Simulation summary

CdMg$_5$S$_6$ [P31m, no. 157] | PBEsol+D3 | volume of the conventional unit cell (12 atoms): 274.6 Å³
Rb4SnGe3Sb2Bi2 [Cm] | DFT-PBEsol | volume of the conventional unit cell (24 atoms): 849.7 Å³
zinc metasilicate (ZnSiO$_3$) [Ibam, no. 72] | DFT-r2SCAN (remark: doubtful: the cells may differ in a second way, such as a distortion that only some of them made, so their differences needn't come from the stated change) | volume of the conventional unit cell (Z = 8): 558.6 Å³
Co$_2$CrSn [Fm$\bar{3}$m, no. 225] | DFT-PBEsol | volume of the conventional unit cell (Z = 4): 205.7 Å³
molybdenum monoxide (MoO) [I4$_1$32, no. 214] | DFT-r2SCAN | volume of the conventional unit cell: 558.2 Å³ | number of formula units Z: 24 | volume per atom: 11.63 Å³
GaIn$_2$N$_3$ [Pm, no. 6] | PET-MAD-S 1.6 (machine-learned potential) | volume of the conventional unit cell: 169.1 Å³ | number of formula units Z: 2 | volume per atom: 14.10 Å³
niobium diantimonide (NbSb$_2$) [C2/m, no. 12] | PET-OMAD-S (machine-learned potential) | volume of the conventional unit cell (Z = 4): 266.2 Å³
Au$_6$Cu [I4/mmm, no. 139] | DFT-PBEsol (remark: doubtful: the cells may differ in a second way, such as a distortion that only some of them made, so their differences needn't come from the stated change) | volume of the conventional unit cell: 226.9 Å³ | number of formula units Z: 2
NaAgBeSiS4 [Pc] | DFT-r2SCAN | volume of the conventional unit cell (Z = 2): 318.2 Å³
In2Ga3N5 [I-4m2] | DFT-HSE06 | volume of the conventional unit cell: 258.0 Å³ | number of atoms in the cell: 20 | volume per atom: 12.90 Å³
AuIrLa [P$\bar{6}$m2, no. 187] | GAM (remark: doubtful: it relaxed to a cell whose proportions differ from the given one's by over 8%) | volume of the conventional unit cell (3 atoms): 72.30 Å³
Na$_2$O$_6$TcW [P2$_1$/c, no. 14] | r2SCAN+U | volume of the conventional unit cell (Z = 2): 224.2 Å³
FeLiNi$_2$O$_4$ [Imma, no. 74] | r2SCAN+U | volume of the conventional unit cell: 287.0 Å³ | number of formula units Z: 4
alpha-lead(II) oxide | vdW-DF3-opt1 | volume of the conventional unit cell: 79.58 Å³ | number of formula units Z: 2
Ba$_3$Ge$_2$Sn$_4$ [P$\bar{3}$m1, no. 164] | DFT-r2SCAN | volume of the conventional unit cell (9 atoms): 299.7 Å³
CdTe$_4$Zn$_3$ [P3m1, no. 156] | Stillinger-Weber (force field) | volume of the conventional unit cell: 237.5 Å³ | number of formula units Z: 1
Cu$_2$Y [Imma, no. 74] | DFT-r2SCAN | volume of the conventional unit cell: 211.8 Å³ | number of atoms in the cell: 12
Ge$_2$Si$_2$TiV [C2, no. 5] | r2SCAN+rVV10+SOC | volume of the conventional unit cell (Z = 2): 168.7 Å³
CoIrNiV [Pmmm, no. 47] | DFT-PBEsol | volume of the conventional unit cell: 46.92 Å³ | number of atoms in the cell: 4 | volume per atom: 11.73 Å³
CoNi$_9$Pt$_2$ [P4/mmm, no. 123] | DFT-PBEsol | volume of the conventional unit cell: 134.9 Å³ | number of atoms in the cell: 12
rock-salt AgCl [Fm-3m] | r2SCAN+D3 | volume of the conventional unit cell: 166.7 Å³ | number of atoms in the cell: 8 | volume per atom: 20.84 Å³
O$_6$PbSnSr$_2$ [Pmm2, no. 25] | SevenNet-0 (machine-learned potential) | volume of the conventional unit cell: 149.8 Å³ | number of formula units Z: 1
F$_7$Mn$_2$O$_2$Rb$_3$ [C2/c, no. 15] | PBE+U | volume of the conventional unit cell: 964.3 Å³ | number of atoms in the cell: 56 | volume per atom: 17.22 Å³
hcp Sn [P63/mmc] | MS0 | volume of the conventional unit cell (2 atoms): 52.32 Å³ | volume per atom: 26.16 Å³